{"compound": "monoclinic La2Ti2O7", "system": "H_i, under the most favorable growth conditions for the defect", "method": "r2SCAN with HSE06 band edges", "remark": "further charges may be stable", "formation energy for EF in the middle of the band gap [eV]": 0.02}
{"compound": "CuHg2BS4", "space_group": "I-4", "system": "Cu_Hg, Wyckoff site 2b, x = 0, y = 0, z = 0.5, growth conditions minimizing the defect formation energy", "method": "r2SCAN with HSE06 band edges", "remark": "further charges may be stable", "formation energy for EF in the middle of the band gap [eV]": 0.14}
{"compound": "anti-bixbyite Mg3P2", "system": "H_i, under the most favorable growth conditions for the defect", "method": "r2SCAN with HSE06 band edges", "formation energy for EF in the middle of the band gap [eV]": 1.20}
{"compound": "Rb2Ag4S3", "space_group": "C2/m", "system": "substitutional vanadium impurity at the Ag site, most favourable growth environment for this defect, position 4i, (x, y, z) = (0.48, 0, 0.87)", "method": "r2SCAN with HSE06 band edges", "remark": "further charges may be stable", "formation energy for EF in the middle of the band gap [eV]": 2.06}